First-principles data

Q: What does DFT-r2SCAN give for orthorhombic La4CoPt3 [Pmm2, #25]?
A: The DOS at the Fermi level (SOC included) is 0.67 per eV per atom and the E_coh with spin-orbit coupling is 5.32 eV per atom.

Q: What does DFT-r2SCAN give for Ba2ScMg3Sn4 [P-4m2]?
A: The 5p-projected electron count per Sn site in the occupied bands is 3.9 and the centre of gravity of the occupied Sn 5p states with respect to the Fermi energy is -2.26 eV.

Q: What does DFT-r2SCAN give for the (0001) surface plane of hexagonal Hf6Sn3C4 [P-6m2, #187]?
A: The electron work function is 5.2 eV.

Task: estimate the DFT-r2SCAN result for tetragonal NiPt2Cu [P4/mmm, #123].
Answer: CIELAB lightness L* 85, colour parameter a* 0.00, b* value 4 and CIE 1976 a,b chroma 4

Task: estimate the DFT-HSE06 result for Ge(As) in rhombohedral LiSnAs [R-3m, #166] (dopant: Ge, 12.5%).
Answer: computed gap between the highest occupied and lowest unoccupied levels 0.000 eV

Q: What does r²SCAN+rVV10 give for trigonal Si3N4(10-10)/monoclinic Ga2O3(100)?
A: The W_sep is 1.73 J m⁻², the shortest interatomic distance across the interface is 1.60 Å and the interfacial dipole is 0.48 eV.

Q: What does DFT-HSE06 give for (H3O)2SnCl6·8H2O [P21/c]?
A: The computed direct band gap is 4.74 eV, the computed electronic band gap Eg with SOC included is 4.65 eV and the computed smallest direct gap including spin–orbit coupling (SOC) is 4.74 eV.

Q: What does DFT-PBEsol give for calcite-type ScBO3 [R-3c]?
A: The computed E_gap is 4.2 eV.